With HSE06, we obtain for an Ag$_\text{i}$ center in AgTeTl (space group Pnma) a charge-state transition level (+/0) referenced to the VBM of 1.08 eV and a charge-state transition level (+/0) under the CBM of 0.00 eV. Calculations on a Li$_\text{Cd}$ center in wurtzstannite copper cadmium germanium sulfide with HSE06 yield a charge-state transition level (0/-) referenced to the VBM of 0.09 eV and a charge-state transition level (0/-) under the CBM of 1.59 eV. Calculations on interstitial H in ScAl3C3 (space group P63/mmc) with HSE06 yield a charge-state transition level (+/0) referenced to the VBM of 0.74 eV and a charge-state transition level (+/0) under the CBM of 0.00 eV. Calculations on a V$_\text{Tl}$ center in S$_{3}$TaTl (space group Pnma) with HSE06 (remark: further charges may be stable) yield a charge-state transition level (0/-) referenced to the VBM of 0.00 eV and a charge-state transition level (0/-) under the CBM of 1.09 eV. With HSE06, we obtain for a Mg$_\text{Li}$ center in lithium hexafluorohafnate (space group P$\bar{3}$1m) (remark: further charges may be stable) a charge-state transition level (+/0) referenced to the VBM of 9.29 eV and a charge-state transition level (+/0) under the CBM of 0.61 eV. Calculations on a Mg$_\text{Er}$ center in Bi$_{2}$ClErO$_{4}$ (space group P4/mmm) with r2SCAN with HSE06 band edges (remark: 4f levels left out) yield a charge-state transition level (0/-) referenced to the VBM of 0.54 eV and a charge-state transition level (0/-) under the CBM of 1.91 eV. With HSE06, we obtain for a Br$_\text{Se}$ center in barium triselenide (space group P$\bar{4}$2$_{1}$m) (4e (0.19, 0.69, 0.48)) a charge-state transition level (+/0) referenced to the VBM of 0.85 eV, a charge-state transition level (+/0) under the CBM of 1.07 eV, a charge-state transition level (0/-) referenced to the VBM of 1.19 eV and a charge-state transition level (0/-) under the CBM of 0.72 eV. Calculations on a V$_\text{O}$ center in a-Al$_{2}$HfO$_{5}$ (mean of the individual site values) with HSE06 (remark: this method failed its lab check; a learned potential made the glass) yield a charge-state transition level (2+/+) referenced to the VBM of 4.35 eV, a charge-state transition level (2+/+) under the CBM of 1.38 eV, a charge-state transition level (+/0) referenced to the VBM of 4.18 eV, a charge-state transition level (+/0) under the CBM of 1.55 eV, a charge-state transition level (0/-) referenced to the VBM of 5.16 eV and a charge-state transition level (0/-) under the CBM of 0.57 eV. Calculations on a B$_\text{Si}$ center in AgAlSe$_{4}$Si (space group I$\bar{4}$) with r2SCAN+rVV10 with HSE06 band edges yield a charge-state transition level (0/-) referenced to the VBM of 0.21 eV and a charge-state transition level (0/-) under the CBM of 2.72 eV. Calculations on a Tl$_\text{Li}$ center in Li$_{5}$O$_{4}$Tl (space group P4$_{2}$/nmc) (at (0.12, 0.88, 0.25), Wyckoff 8f) with HSE06 (remark: further charges may be stable) yield a charge-state transition level (2+/+) referenced to the VBM of 2.22 eV, a charge-state transition level (2+/+) under the CBM of 1.09 eV, a charge-state transition level (+/0) referenced to the VBM of 2.40 eV and a charge-state transition level (+/0) under the CBM of 0.90 eV. With r2SCAN+rVV10 with HSE06 band edges, we obtain for a V$_\text{S}$ center in bismuthinite (bismuth sulphide) (Wyck. 4c, x/a = 0.21, y/b = 0.25, z/c = 0.31) (remark: further charges may be stable) a charge-state transition level (2+/0) referenced to the VBM of 1.55 eV and a charge-state transition level (2+/0) under the CBM of 0.44 eV. With HSE06, we obtain for a Ta$_\text{i}$ center in magnesium ditantalate (space group Pbcn) (remark: further charges may be stable) a charge-state transition level (2+/+) referenced to the VBM of 4.57 eV, a charge-state transition level (2+/+) under the CBM of 1.19 eV, a charge-state transition level (+/-) referenced to the VBM of 4.83 eV, a charge-state transition level (+/-) under the CBM of 0.92 eV, a charge-state transition level (-/2-) referenced to the VBM of 5.22 eV and a charge-state transition level (-/2-) under the CBM of 0.54 eV. Calculations on a V$_\text{Au}$ center in Au$_{2}$O$_{11}$Se$_{4}$ (space group C2/c) (Wyck. 4c, x/a = 0.25, y/b = 0.25, z/c = 0) with r2SCAN with HSE06 band edges (remark: further charges may be stable) yield a charge-state transition level (2+/+) referenced to the VBM of 0.61 eV, a charge-state transition level (2+/+) under the CBM of 2.37 eV, a charge-state transition level (+/-) referenced to the VBM of 1.46 eV, a charge-state transition level (+/-) under the CBM of 1.52 eV, a charge-state transition level (-/2-) referenced to the VBM of 2.33 eV and a charge-state transition level (-/2-) under the CBM of 0.65 eV. With DD-RSH-CAM, we obtain for a Nb$_\text{Hf}$ center in ordered Hf$_{0.75}$Zr$_{0.25}$O$_{2}$ (space group P$\bar{1}$) (2i site at (0.22, 0.21, 0.98)) a charge-state transition level (+/0) referenced to the VBM of 4.03 eV, a charge-state transition level (+/0) under the CBM of 2.54 eV, a charge-state transition level (0/-) referenced to the VBM of 4.83 eV and a charge-state transition level (0/-) under the CBM of 1.75 eV. Calculations on a Li$_\text{i}$ center in trilithium niobate (space group I$\bar{4}$3m) with DD-RSH-CAM (remark: further charges may be stable) yield a charge-state transition level (+/0) referenced to the VBM of 5.83 eV and a charge-state transition level (+/0) under the CBM of 1.54 eV. Calculations on a N$_\text{S}$ center in ordered MgSe$_{0.8}$S$_{0.2}$ (space group Immm) with HSE06 (remark: further charges may be stable) yield a charge-state transition level (+/0) referenced to the VBM of 0.03 eV, a charge-state transition level (+/0) under the CBM of 2.67 eV, a charge-state transition level (0/-) referenced to the VBM of 0.03 eV and a charge-state transition level (0/-) under the CBM of 2.67 eV.